Calculated properties

[GGA-PBEsol] CoRuGeSi in P4mm: cell volume (4 atoms) = 50.93 Å³
[GGA-PBEsol] orthorhombic S₄SnZn₃ in Cmmm: cell volume (Z = 2) = 281.5 Å³
[r2SCAN+U] rhombohedral Co₂CrO₆Ta in R3: cell volume (hexagonal axes) = 318.9 Å³, number of formula units Z = 3
[r2SCAN+rVV10] orthorhombic AlSb₃Sr₃ in Cmce: cell volume (56 atoms) = 1910 Å³, volume per atom = 34.11 Å³